Computed values

BaPtSn [C2/m], 119Sn Mössbauer spectrum | DFT (r2SCAN) | isomer shift against CaSnO3 or SnO2 (Sn): 1.94 mm/s | quadrupole splitting (Sn): -1.30 mm/s | field gradient Vzz (Sn): 14.2 ×10²¹ V/m² | field gradient's asymmetry (Sn): 0.81
Ti2MoSn [Cmcm], 119Sn Mössbauer spectrum | DFT (r2SCAN) | isomer shift against CaSnO3 or SnO2 (Sn): 1.51 mm/s | quadrupole splitting (Sn): 0.16 mm/s | field gradient Vzz (Sn): -1.78 ×10²¹ V/m² | field gradient's asymmetry (Sn): 0.64
Mg<sub>3</sub>Ru<sub>2</sub>CuSn<sub>3</sub> [P-62m], 119Sn Mössbauer spectrum | DFT (r2SCAN) | isomer shift against CaSnO3 or SnO2 (Sn): 1.61 mm/s | quadrupole splitting (Sn): -0.77 mm/s | field gradient Vzz (Sn): 8.87 ×10²¹ V/m² | field gradient's asymmetry (Sn): 0.50
Pb3Sn2GeTe6 [C2/m], 119Sn Mössbauer spectrum | r2SCAN+rVV10 | isomer shift against CaSnO3 or SnO2 (Sn): 3.55 mm/s | quadrupole splitting (Sn): -0.05 mm/s | field gradient Vzz (Sn): 0.61 ×10²¹ V/m² | field gradient's asymmetry (Sn): 0.24
La<sub>5</sub>SnSi<sub>2</sub> [I4/mcm], 119Sn Mössbauer spectrum | DFT (r2SCAN) | isomer shift against CaSnO3 or SnO2 (Sn): 1.82 mm/s | quadrupole splitting (Sn): -0.22 mm/s | field gradient Vzz (Sn): 2.60 ×10²¹ V/m² | field gradient's asymmetry (Sn): 0.00
BaAuSnGe2 [I4mm], 119Sn Mössbauer spectrum | DFT (r2SCAN) | isomer shift against CaSnO3 or SnO2 (Sn): 2.03 mm/s | quadrupole splitting (Sn): 0.48 mm/s | field gradient Vzz (Sn): -5.74 ×10²¹ V/m² | field gradient's asymmetry (Sn): 0.00
Ti4Au3Sn2 [C2/m], 119Sn Mössbauer spectrum | DFT (r2SCAN) | isomer shift against CaSnO3 or SnO2 (Sn): 1.68 mm/s | quadrupole splitting (Sn): 1.63 mm/s | field gradient Vzz (Sn): -18.3 ×10²¹ V/m² | field gradient's asymmetry (Sn): 0.65
U<sub>2</sub>Ni<sub>2</sub>Sn [P4/mbm], 119Sn Mössbauer spectrum | DFT (r2SCAN) | isomer shift against CaSnO3 or SnO2 (Sn): 1.79 mm/s | field gradient's asymmetry (Sn): 0.00
LaIrSn2 [Cmcm], 119Sn Mössbauer spectrum | DFT (r2SCAN) | isomer shift against CaSnO3 or SnO2 (Sn): 1.86 mm/s | quadrupole splitting (Sn): -1.16 mm/s | field gradient Vzz (Sn): 13.6 ×10²¹ V/m² | field gradient's asymmetry (Sn): 0.42
La<sub>5</sub>Al<sub>2</sub>Sn<sub>2</sub> [Cmce], 119Sn Mössbauer spectrum | DFT (r2SCAN) | isomer shift against CaSnO3 or SnO2 (Sn): 1.97 mm/s | quadrupole splitting (Sn): -0.85 mm/s | field gradient Vzz (Sn): 10.2 ×10²¹ V/m² | field gradient's asymmetry (Sn): 0.18
Ba<sub>2</sub>SnTe<sub>4</sub> [P2<sub>1</sub>/c], 119Sn Mössbauer spectrum | r2SCAN+rVV10 | isomer shift against CaSnO3 or SnO2 (Sn): 1.87 mm/s | quadrupole splitting (Sn): 0.24 mm/s | field gradient Vzz (Sn): -2.55 ×10²¹ V/m² | field gradient's asymmetry (Sn): 0.97
Cs<sub>2</sub>SnICl<sub>3</sub> [I4mm], 119Sn Mössbauer spectrum | r2SCAN+rVV10 | isomer shift against CaSnO3 or SnO2 (Sn): 4.18 mm/s | quadrupole splitting (Sn): 0.31 mm/s | field gradient Vzz (Sn): -3.78 ×10²¹ V/m² | field gradient's asymmetry (Sn): 0.00